DFT results

We ran r²SCAN on V12Rh3Si (space group Pmmm, no. 47) and found that its E_hull is 2 meV per atom, its E_coh per atom is 5.22 eV/atom, its electronic density of states at the Fermi level N(E_F) is 0.72 per eV per atom, its bare Sommerfeld coefficient is 27.4 mJ/(mol K²) and its mass density is 7.44 g/cc.
We ran a learned potential, harmonic, on a structure that the potential relaxed and DFT didn't on ScNb(PO4)2(SO4) (space group Cc, no. 9) and found that its first phononic band gap edge ratio from a machine-learned interatomic potential (upper/lower, 1 when there is no gap) is 1.13, its zero-point vibrational energy (ZPVE) from a machine-learning interatomic potential is 96.4 meV per atom and its vibrational contribution to the entropy at T = 298 K (ML potential) is 284 J/(mol K).
When CsSn4O8 (space group I4/m, no. 87) is calculated with r²SCAN, the E_hull is 40 meV per atom, the E_coh per atom is 4.58 eV/atom, the electronic density of states at the Fermi level N(E_F) is 0.09 per eV per atom, the bare Sommerfeld coefficient is 2.9 mJ/(mol K²), the mass density is 6.39 g/cc and the formation energy per atom including spin-orbit coupling is -1.771 eV/atom.
When Zr2Pd9Ge (space group P4/mmm, no. 123) is calculated with r²SCAN, the E_hull is 34 meV per atom, the E_coh per atom is 5.03 eV/atom, the electronic density of states at the Fermi level N(E_F) is 0.20 per eV per atom, the bare Sommerfeld coefficient is 5.5 mJ/(mol K²) and the mass density is 10.76 g/cc.
We ran PBEsol+DMFT on Ni2In3Bi (space group Fmm2, no. 42) (at the lattice parameters of Ag2In3Bi) and found that its electronic specific heat coefficient C_el/T is 15.084 mJ/(mol K²).
We ran PBEsol + SOC on L11 PtCu (space group R-3m, no. 166) and found that its electron–phonon mass-enhancement parameter λ is 0.15, its share of the total EPC constant due to the three lowest-frequency phonon branches is 64 %, its superconducting transition temperature is 0.00 K, its T_c (anisotropic) is 0.00 K, its electronic heat capacity coefficient renormalised by electron-phonon coupling is 2.2 mJ/(K² mol of formula units) and its electronic density of states N(E_F) for both spin directions is 0.40 per eV per atom. Experimentally, PtCu (Fm-3m) has a Sommerfeld coefficient of 1.65 mJ/(mol K²) (disordered).
We ran PET-OMAD-S (machine-learned potential) on NiSi2 (space group Fm-3m, no. 225) and found that its α_V/3 (300 K) is 11.46 ppm/K, its Grüneisen parameter at 300 K is 1.966, its C_p at 300 K is 65.55 J/(mol K) and its S at 298.15 K is 64.17 J/(mol K). As measured, NiSi2 (Fm-3m) has a linear thermal expansion coefficient of 12.06 10⁻⁶/K and a standard entropy of 65.3 J/(mol K) (298 K).
We ran r2SCAN+rVV10 on a-Si–Al–O–N (28.4 at.% Si, 7.6 at.% Al, 55.7 at.% O and 8.3 at.% N) (remark: a learned potential made the glass; the cells have voids) and found that its S_vib(300 K) is 1.59 k_B per atom and its vibrational zero-point energy is 103 meV per atom.